CeSc2Si2H (space group I4/mmm)
functional: r2SCAN
volume of the unit cell (24 atoms): 436.8 Å³
volume per atom: 18.20 Å³